Calculated properties

With DFT-r2SCAN, we obtain for NiRu2Pt2 (I4/mmm) a log moment slope with log volume of 1.82 and a hydrostatic bulk modulus of 270 GPa.

Calculations on Ti₂Pd₃ (C2/m) with DFT-r2SCAN yield a log moment slope with log volume of 2.15 and a hydrostatic bulk modulus of 166 GPa.

Calculations on Ca9Ge3N2 (P-3m1) with DFT-r2SCAN yield a log moment slope with log volume of 0.20 and a hydrostatic bulk modulus of 46.1 GPa.

With DFT-r2SCAN, we obtain for Zr10Al6O (P-31m) a log moment slope with log volume of 8.47 and a hydrostatic bulk modulus of 103 GPa.

With DFT-r2SCAN, we obtain for Y₃Cr₂N₆ (C2/m) a log moment slope with log volume of 1.90 and a hydrostatic bulk modulus of 170 GPa.

With DFT-r2SCAN, we obtain for EuMg3Ge3 (Cmcm) a log moment slope with log volume of 0.01 and a hydrostatic bulk modulus of 53.4 GPa.

With r²SCAN+U, we obtain for CaAg₃Ni₄O₁₂ (Im3̄) a log moment slope with log volume of 2.32 and a hydrostatic bulk modulus of 179 GPa.

Calculations on CaScIrO₆ (P3̄1c) with DFT-r2SCAN yield a log moment slope with log volume of 0.01 and a hydrostatic bulk modulus of 90.8 GPa.

With DFT-r2SCAN, we obtain for Zr₂VPd₄As₄ (Pm) a log moment slope with log volume of 2.07 and a hydrostatic bulk modulus of 129 GPa.

Calculations on MnPd₃Pt₃ (R3̄) with DFT-r2SCAN yield a log moment slope with log volume of 0.36 and a hydrostatic bulk modulus of 204 GPa.

With r²SCAN+rVV10, we obtain for BaSc2Sb2 (I4/mmm) a log moment slope with log volume of 0.23 and a hydrostatic bulk modulus of 40.1 GPa.

Calculations on PdIn₅S₈ (F4̄3m) with DFT-r2SCAN yield a log moment slope with log volume of 0.18 and a hydrostatic bulk modulus of 77.2 GPa.